PdO2 (palladium dioxide) (P-3m1) by r2SCAN+rVV10 => volume of the unit cell (3 atoms) 33.20 Å³, volume per atom 11.07 Å³